Simulation summary

According to PBEsol+D3(BJ), Zn₆Cd₃Se₃AsTe₅ in P1, No. 1 (near configuration) (remark: doubtful: it includes the strain energy of another functional's geometry) has a pair association energy (negative favors association) of 0.101 eV.